First-principles data

Within r2SCAN, BaCu<sub>2</sub>Ge<sub>2</sub> (space group I4/mmm) is found to have a bulk modulus B<sub>0</sub> of 68 GPa.
InV(PO<sub>4</sub>)<sub>2</sub> (space group C2/m) was studied in r2SCAN+U, where its average Bader charge of In equals 2.11 e, its average Bader charge of V equals 2.05 e, its average Bader charge of P equals 3.89 e and its average Bader charge of O equals -1.49 e.